Computed values

Compound  Space group  Functional  Volume per atom [A^3/atom]
CdGeI4  C2/m  r2SCAN+rVV10  35.7